| Formula | Space group | Case | Functional | Result |
|---|---|---|---|---|
| P63mc ZnO(11-20) on Cmcm InPO4(011) | - | - | r2SCAN+rVV10 | separation work 1.17 J m⁻²; d_min (film–substrate) 1.93 Å; dipole potential step across the interface -0.49 eV |
| Ta4C2SbP | P-6m2 | - | r²SCAN | electronic DOS at the Fermi energy 0.42 per eV per atom |
| AlB₄N₅ | I4̄m2 | biaxial ε∥ = -1%, (100) plane | TASK | directional harmonic mean hole mass ⟨1/mh*⟩⁻¹ 0.934 m0 |
| Ho₂In | P6₃/mmc | - | r²SCAN | electronic DOS at the Fermi energy 0.91 per eV per atom |